First-principles data

- C4H14Al2N2O10P2 (space group No. 14): r2SCAN+rVV10 isochoric heat capacity (50 K) 48 J/(mol K), isochoric heat capacity (100 K) 119 J/(mol K), isochoric heat capacity (200 K) 241 J/(mol K), isochoric heat capacity (298 K) 340 J/(mol K), isochoric heat capacity (600 K) 544 J/(mol K), isochoric heat capacity (1000 K) 673 J/(mol K)
- edgarbaileyite (Hg6Si2O7): r²SCAN isochoric heat capacity (50 K) 120 J/(mol K), isochoric heat capacity (100 K) 182 J/(mol K), isochoric heat capacity (200 K) 252 J/(mol K), isochoric heat capacity (298 K) 292 J/(mol K), isochoric heat capacity (600 K) 345 J/(mol K), isochoric heat capacity (1000 K) 363 J/(mol K)
- CuAu-I-type MnPd: r²SCAN isochoric heat capacity (50 K) 12.6 J/(mol K), isochoric heat capacity (100 K) 32.2 J/(mol K), isochoric heat capacity (200 K) 44.2 J/(mol K), isochoric heat capacity (298 K) 47.2 J/(mol K), isochoric heat capacity (600 K) 49.2 J/(mol K), isochoric heat capacity (1000 K) 49.6 J/(mol K)
- As2Se2S (space group No. 12): r2SCAN+rVV10 isochoric heat capacity (50 K) 44.5 J/(mol K), isochoric heat capacity (100 K) 83.5 J/(mol K), isochoric heat capacity (200 K) 110.5 J/(mol K), isochoric heat capacity (298 K) 118.0 J/(mol K), isochoric heat capacity (600 K) 123.0 J/(mol K), isochoric heat capacity (1000 K) 124.0 J/(mol K)
- LiErW2O8 (space group No. 13): r²SCAN isochoric heat capacity (50 K) 40 J/(mol K), isochoric heat capacity (100 K) 96 J/(mol K), isochoric heat capacity (200 K) 176 J/(mol K), isochoric heat capacity (298 K) 221 J/(mol K), isochoric heat capacity (600 K) 272 J/(mol K), isochoric heat capacity (1000 K) 289 J/(mol K)
- sodium iron arsenide (NaFeAs) (space group No. 129): r²SCAN isochoric heat capacity (50 K) 18.9 J/(mol K), isochoric heat capacity (100 K) 47.1 J/(mol K), isochoric heat capacity (200 K) 65.7 J/(mol K), isochoric heat capacity (298 K) 70.5 J/(mol K), isochoric heat capacity (600 K) 73.8 J/(mol K), isochoric heat capacity (1000 K) 74.4 J/(mol K)
- Fe9O10 (space group No. 2): r2SCAN+U isochoric heat capacity (50 K) 46 J/(mol K), isochoric heat capacity (100 K) 162 J/(mol K), isochoric heat capacity (200 K) 321 J/(mol K), isochoric heat capacity (298 K) 391 J/(mol K), isochoric heat capacity (600 K) 450 J/(mol K), isochoric heat capacity (1000 K) 466 J/(mol K)
- huntite-type terbium aluminium borate (TbAl3(BO3)4): r²SCAN isochoric heat capacity (50 K) 22 J/(mol K), isochoric heat capacity (100 K) 80 J/(mol K), isochoric heat capacity (200 K) 206 J/(mol K), isochoric heat capacity (298 K) 290 J/(mol K), isochoric heat capacity (600 K) 412 J/(mol K), isochoric heat capacity (1000 K) 462 J/(mol K)
- Ca2Pt3O8 (space group No. 166): r²SCAN isochoric heat capacity (50 K) 31 J/(mol K), isochoric heat capacity (100 K) 86 J/(mol K), isochoric heat capacity (200 K) 182 J/(mol K), isochoric heat capacity (298 K) 239 J/(mol K), isochoric heat capacity (600 K) 299 J/(mol K), isochoric heat capacity (1000 K) 315 J/(mol K)
- IrSn2 (space group Fm-3m): r²SCAN isochoric heat capacity (50 K) 31.8 J/(mol K), isochoric heat capacity (100 K) 57.6 J/(mol K), isochoric heat capacity (200 K) 69.9 J/(mol K), isochoric heat capacity (298 K) 72.6 J/(mol K), isochoric heat capacity (600 K) 74.4 J/(mol K), isochoric heat capacity (1000 K) 74.7 J/(mol K)
- Sr2CaO3 (space group No. 70): r²SCAN isochoric heat capacity (50 K) 21.6 J/(mol K), isochoric heat capacity (100 K) 66.6 J/(mol K), isochoric heat capacity (200 K) 115.2 J/(mol K), isochoric heat capacity (298 K) 132.0 J/(mol K), isochoric heat capacity (600 K) 144.6 J/(mol K), isochoric heat capacity (1000 K) 147.6 J/(mol K)
- FrNiAlF6 (space group Imma): r2SCAN+U isochoric heat capacity (50 K) 43.2 J/(mol K), isochoric heat capacity (100 K) 90.0 J/(mol K), isochoric heat capacity (200 K) 153.9 J/(mol K), isochoric heat capacity (298 K) 183.6 J/(mol K), isochoric heat capacity (600 K) 212.4 J/(mol K), isochoric heat capacity (1000 K) 219.6 J/(mol K)
- Bi2GeSe4 (space group No. 160): r2SCAN+rVV10 isochoric heat capacity (50 K) 87.5 J/(mol K), isochoric heat capacity (100 K) 140.7 J/(mol K), isochoric heat capacity (200 K) 164.5 J/(mol K), isochoric heat capacity (298 K) 170.1 J/(mol K), isochoric heat capacity (600 K) 173.6 J/(mol K), isochoric heat capacity (1000 K) 174.3 J/(mol K)
- Lu2MnS4 (space group No. 227): r²SCAN isochoric heat capacity (50 K) 44.1 J/(mol K), isochoric heat capacity (100 K) 98.7 J/(mol K), isochoric heat capacity (200 K) 147.0 J/(mol K), isochoric heat capacity (298 K) 161.0 J/(mol K), isochoric heat capacity (600 K) 170.8 J/(mol K), isochoric heat capacity (1000 K) 173.6 J/(mol K)
- SrCaMgBi2 (space group No. 36): r2SCAN+rVV10 isochoric heat capacity (50 K) 60.0 J/(mol K), isochoric heat capacity (100 K) 95.5 J/(mol K), isochoric heat capacity (200 K) 115.5 J/(mol K), isochoric heat capacity (298 K) 120.5 J/(mol K), isochoric heat capacity (600 K) 123.5 J/(mol K), isochoric heat capacity (1000 K) 124.5 J/(mol K)
- EuCrTeO6 (space group P-31c): r²SCAN isochoric heat capacity (50 K) 26.1 J/(mol K), isochoric heat capacity (100 K) 64.8 J/(mol K), isochoric heat capacity (200 K) 129.6 J/(mol K), isochoric heat capacity (298 K) 167.4 J/(mol K), isochoric heat capacity (600 K) 207.0 J/(mol K), isochoric heat capacity (1000 K) 217.8 J/(mol K)
- InCr(BO3)2 (space group No. 148): r2SCAN+U isochoric heat capacity (50 K) 12 J/(mol K), isochoric heat capacity (100 K) 48 J/(mol K), isochoric heat capacity (200 K) 112 J/(mol K), isochoric heat capacity (298 K) 152 J/(mol K), isochoric heat capacity (600 K) 210 J/(mol K), isochoric heat capacity (1000 K) 233 J/(mol K)
- Yb2O2(CN2) (space group P-3m1): r²SCAN isochoric heat capacity (50 K) 22.4 J/(mol K), isochoric heat capacity (100 K) 58.8 J/(mol K), isochoric heat capacity (200 K) 104.3 J/(mol K), isochoric heat capacity (298 K) 127.4 J/(mol K), isochoric heat capacity (600 K) 154.0 J/(mol K), isochoric heat capacity (1000 K) 164.5 J/(mol K)
- BaZnV2O7 (space group P21/c): r²SCAN isochoric heat capacity (50 K) 50 J/(mol K), isochoric heat capacity (100 K) 106 J/(mol K), isochoric heat capacity (200 K) 170 J/(mol K), isochoric heat capacity (298 K) 206 J/(mol K), isochoric heat capacity (600 K) 250 J/(mol K), isochoric heat capacity (1000 K) 265 J/(mol K)
- YMn3Al4O12 (space group Im-3): r2SCAN+U isochoric heat capacity (50 K) 26 J/(mol K), isochoric heat capacity (100 K) 98 J/(mol K), isochoric heat capacity (200 K) 250 J/(mol K), isochoric heat capacity (298 K) 346 J/(mol K), isochoric heat capacity (600 K) 450 J/(mol K), isochoric heat capacity (1000 K) 480 J/(mol K)
- CaNi(CO3)2 (space group R-3): r2SCAN+U isochoric heat capacity (50 K) 20 J/(mol K), isochoric heat capacity (100 K) 68 J/(mol K), isochoric heat capacity (200 K) 124 J/(mol K), isochoric heat capacity (298 K) 155 J/(mol K), isochoric heat capacity (600 K) 206 J/(mol K), isochoric heat capacity (1000 K) 230 J/(mol K)
- BaPr2NiO5 (space group No. 71): r2SCAN+U isochoric heat capacity (50 K) 45.9 J/(mol K), isochoric heat capacity (100 K) 100.8 J/(mol K), isochoric heat capacity (200 K) 164.7 J/(mol K), isochoric heat capacity (298 K) 191.7 J/(mol K), isochoric heat capacity (600 K) 215.1 J/(mol K), isochoric heat capacity (1000 K) 221.4 J/(mol K)
- GdTiGe (space group No. 139): r²SCAN isochoric heat capacity (50 K) 23.1 J/(mol K), isochoric heat capacity (100 K) 50.4 J/(mol K), isochoric heat capacity (200 K) 66.9 J/(mol K), isochoric heat capacity (298 K) 71.1 J/(mol K), isochoric heat capacity (600 K) 73.8 J/(mol K), isochoric heat capacity (1000 K) 74.4 J/(mol K)
- Zr5CuSb3 (space group No. 193): r²SCAN isochoric heat capacity (50 K) 66.6 J/(mol K), isochoric heat capacity (100 K) 152.1 J/(mol K), isochoric heat capacity (200 K) 202.5 J/(mol K), isochoric heat capacity (298 K) 214.2 J/(mol K), isochoric heat capacity (600 K) 221.4 J/(mol K), isochoric heat capacity (1000 K) 223.2 J/(mol K)
- sarcopside-type ferrous orthophosphate (Fe3(PO4)2): r2SCAN+U isochoric heat capacity (50 K) 30 J/(mol K), isochoric heat capacity (100 K) 92 J/(mol K), isochoric heat capacity (200 K) 174 J/(mol K), isochoric heat capacity (298 K) 221 J/(mol K), isochoric heat capacity (600 K) 285 J/(mol K), isochoric heat capacity (1000 K) 308 J/(mol K)
- Ca2PdO4 (space group Pbam): r²SCAN isochoric heat capacity (50 K) 12.6 J/(mol K), isochoric heat capacity (100 K) 46.9 J/(mol K), isochoric heat capacity (200 K) 106.4 J/(mol K), isochoric heat capacity (298 K) 136.5 J/(mol K), isochoric heat capacity (600 K) 163.8 J/(mol K), isochoric heat capacity (1000 K) 170.1 J/(mol K)
- MgTeO4 (space group No. 13): r²SCAN isochoric heat capacity (50 K) 8.4 J/(mol K), isochoric heat capacity (100 K) 33.6 J/(mol K), isochoric heat capacity (200 K) 79.2 J/(mol K), isochoric heat capacity (298 K) 106.2 J/(mol K), isochoric heat capacity (600 K) 135.6 J/(mol K), isochoric heat capacity (1000 K) 144.0 J/(mol K)
- nickel(III) fluoride (NiF3) (space group No. 148): r2SCAN+U isochoric heat capacity (50 K) 9.6 J/(mol K), isochoric heat capacity (100 K) 31.6 J/(mol K), isochoric heat capacity (200 K) 63.2 J/(mol K), isochoric heat capacity (298 K) 78.8 J/(mol K), isochoric heat capacity (600 K) 93.6 J/(mol K), isochoric heat capacity (1000 K) 97.6 J/(mol K)
- NiTi4S8 (space group C2/m): r²SCAN isochoric heat capacity (50 K) 46 J/(mol K), isochoric heat capacity (100 K) 144 J/(mol K), isochoric heat capacity (200 K) 252 J/(mol K), isochoric heat capacity (298 K) 289 J/(mol K), isochoric heat capacity (600 K) 315 J/(mol K), isochoric heat capacity (1000 K) 321 J/(mol K)
- ZnMnCr2O6 (space group R3): r2SCAN+U isochoric heat capacity (50 K) 13 J/(mol K), isochoric heat capacity (100 K) 52 J/(mol K), isochoric heat capacity (200 K) 133 J/(mol K), isochoric heat capacity (298 K) 180 J/(mol K), isochoric heat capacity (600 K) 228 J/(mol K), isochoric heat capacity (1000 K) 241 J/(mol K)
- Sr2TmTaO6 (space group No. 14): r²SCAN isochoric heat capacity (50 K) 44 J/(mol K), isochoric heat capacity (100 K) 104 J/(mol K), isochoric heat capacity (200 K) 172 J/(mol K), isochoric heat capacity (298 K) 204 J/(mol K), isochoric heat capacity (600 K) 235 J/(mol K), isochoric heat capacity (1000 K) 244 J/(mol K)
- Cu2Ga2SeS3 (space group No. 5): r²SCAN isochoric heat capacity (50 K) 52.8 J/(mol K), isochoric heat capacity (100 K) 109.6 J/(mol K), isochoric heat capacity (200 K) 164.0 J/(mol K), isochoric heat capacity (298 K) 181.6 J/(mol K), isochoric heat capacity (600 K) 194.4 J/(mol K), isochoric heat capacity (1000 K) 197.6 J/(mol K)